Computed values

the Ta(110)/HfO₂(110) (polar orthorhombic hafnia structure) interface was studied in r2SCAN+rVV10 with HSE06 band edges, where its electron barrier equals 2.08 eV.
Within DFT-HSE06, the (001) surface of Ti3Ni2Si4 (C2/m) (20.4 Å film) is found to have a density of states within about 0.2 eV of the Fermi level of 0.337 states/eV per atom.
Within DFT-HSE06, Tl₃Ge₂Br₂Cl₅ (#139) is found to have a computed band gap of 1.72 eV.
Pd₆AuZn (#12) was studied in DFT-r2SCAN, where its volume equals 15.0 Å³/atom.